Be2STe3Zn2 (R3m), [11-20]–[0001] shear strain: +2.25% / PET-MAD-S 1.6 (machine-learned potential) / energy relative to the unstrained cell 1.126 meV/atom / shear stress 0.687 GPa
scheelite-type hafnium germanate, -1.2% (110) biaxial strain / PET-OMAD-S (machine-learned potential) / energy relative to the unstrained cell 3.063 meV/atom / mean in-plane stress, positive in tension -4.067 GPa
Sr8RuIr3 (Pm-3m), -1% uniaxial strain along [111] / SevenNet-0 (machine-learned potential) / energy relative to the unstrained cell 0.170 meV/atom / uniaxial stress, positive in tension -0.169 GPa
CdSe2Zn (P-4m2), -2% (001) biaxial strain / Stillinger-Weber (force field) / energy relative to the unstrained cell 6.655 meV/atom / mean in-plane stress, positive in tension -2.137 GPa
L12 Fe3Pt, +1.2% (110) biaxial strain / MEAM (force field) / energy relative to the unstrained cell 3.458 meV/atom / mean in-plane stress, positive in tension 3.635 GPa
In2AlAsSb2 (P3m1), +2% biaxial strain in the (0001) plane / DFT (LDA) / energy relative to the unstrained cell 7.149 meV/atom / mean in-plane stress, positive in tension 2.016 GPa
AgCuMn4Pt2 (C222), +3% (001) biaxial strain, out-of-plane dimension fixed / PET-OMat-S (machine-learned potential) / energy relative to the unstrained cell 22.72 meV/atom / mean in-plane stress, positive in tension 7.506 GPa
Cd5Hg3S8 (P3m1), -1% (0001) biaxial strain / PET-MAD-S 1.6+D3(BJ) (machine-learned potential) / energy relative to the unstrained cell 1.398 meV/atom / mean in-plane stress, positive in tension -0.883 GPa
Sc2Ti6N (Fm-3m), -1.5% uniaxial strain along [001] / CHGNet 0.3.0 (machine-learned potential) / energy relative to the unstrained cell 0.268 meV/atom / uniaxial stress, positive in tension -0.303 GPa
CoFe3Ni7Pt (Pmmm), -0.5% (001) biaxial strain / MACE-MPA-0 (machine-learned potential) / energy relative to the unstrained cell 0.516 meV/atom / mean in-plane stress, positive in tension -1.434 GPa
gamma-Ge3N4 (Fd-3m), -2.4% biaxial strain in the (110) plane / PET-OMAD-S (machine-learned potential) / energy relative to the unstrained cell 19.52 meV/atom / mean in-plane stress, positive in tension -13.78 GPa
Al3Ir2RuSc3 (P-62m), -1.2% strain applied along the [0001] axis / DFT (r2SCAN) / energy relative to the unstrained cell 0.868 meV/atom / uniaxial stress, positive in tension -1.302 GPa
Cu2Al2SeSTe2 (C2), +1.5% uniaxial strain along [010] / SevenNet-0+D3(BJ) (machine-learned potential) / energy relative to the unstrained cell 0.583 meV/atom / uniaxial stress, positive in tension 0.554 GPa
ZnSiO3 (Ibam), +1% uniaxial strain along [001] / DFT (r2SCAN) / energy relative to the unstrained cell 0.805 meV/atom / uniaxial stress, positive in tension 1.878 GPa
Cu2GeMgSe4 (I-42m), +3% strain applied along the [001] axis / DFT (r2SCAN) / energy relative to the unstrained cell 2.699 meV/atom / uniaxial stress, positive in tension 1.314 GPa